crystal, symmetry, theory, volume of the conventional unit cell (hexagonal axes) [Å³], number of atoms in the cell
RbTaO3, R3m, MACE-MPA-0 (machine-learned potential), 206.2, 15